With DFT-PBE, we obtain for B2 AlIr (#221) (-0.5% biaxial strain in the (001) plane) a wavenumber of the lowest-lying optical phonon at the Brillouin zone centre (negative if imaginary) of 291.6 1/cm.

Calculations on L12 PdCu3 (Pm-3m) with MEAM (force field) yield a wavenumber of the lowest-lying optical phonon at the Brillouin zone centre (negative if imaginary) of 124.8 1/cm.